Simulation summary

| Compound | Symmetry | Method | Remark | Result |
|---|---|---|---|---|
| SrCaFeO<sub>3</sub>Cl | P4/nmm | r²SCAN | - | volume of the conventional unit cell (Z = 2) 212.9 Å³ |
| RbFeCrF6 | Imma | PBE+U | - | volume of the conventional unit cell 584.3 Å³; number of formula units Z 4; volume per atom 16.23 Å³ |
| Ca3CrO6 | R3 | r²SCAN | - | volume of the conventional unit cell (hexagonal axes, Z = 3) 376.9 Å³ |
| C22H34Al2N2 | P-1 | r2SCAN+rVV10 | - | volume of the conventional unit cell 548.4 Å³; number of atoms in the cell 60; volume per atom 9.140 Å³ |
| Ca<sub>2</sub>PtCuAl<sub>4</sub> | Amm2 | PBEsol | - | volume of the conventional unit cell (16 atoms) 303.4 Å³ |
| monoclinic iron(III) arsenate | P2<sub>1</sub>/c | HSE06 | not the ground state | volume of the conventional unit cell 303.6 Å³; number of formula units Z 4 |
| HfMnNi6 | P4/mmm | r²SCAN | - | volume of the conventional unit cell 95.68 Å³; number of formula units Z 1; volume per atom 11.96 Å³ |
| HfGeS<sub>4</sub> | I4<sub>1</sub>/a | r²SCAN | - | volume of the conventional unit cell (Z = 4) 462.2 Å³; volume per atom 19.26 Å³ |
| Ta<sub>2</sub>SiC | P4/mmm | PBE | - | volume of the conventional unit cell 56.60 Å³; number of formula units Z 1 |
| Hf<sub>2</sub>TaW<sub>3</sub>Sn<sub>2</sub> | Cm | PET-OMat-S (machine-learned potential) | - | volume of the conventional unit cell 616.4 Å³; number of atoms in the cell 32 |
| ZnAl<sub>2</sub>GeO<sub>6</sub> | P-6m2 | PBEsol | - | volume of the conventional unit cell 103.8 Å³; number of atoms in the cell 10 |
| NbReSe<sub>4</sub> | P-6m2 | PBE+D3(BJ) | - | volume of the conventional unit cell (Z = 1) 120.5 Å³ |
| Ga<sub>2</sub>PAs | C2/m | GFN1-xTB (tight binding) | - | volume of the conventional unit cell 390.1 Å³; number of formula units Z 4; volume per atom 24.38 Å³ |
| C<sub>14</sub>H<sub>18</sub>CuN<sub>4</sub>O<sub>14</sub> | P-1 | r2SCAN+rVV10 | - | volume of the conventional unit cell 467.7 Å³; number of formula units Z 1 |
| Ba<sub>2</sub>SnBr<sub>6</sub> | Pnma | HSEsol | - | volume of the conventional unit cell (Z = 4) 1155 Å³ |
| CaZnNI | Pbca | r2SCAN+rVV10 | - | volume of the conventional unit cell 1562 Å³; number of atoms in the cell 64; volume per atom 24.40 Å³ |